Crystal	Space group	Functional	Total spin moment per formula unit [μB]
NaLiZn2Ga2Si6S6	C2/m	r2SCAN+rVV10	0.00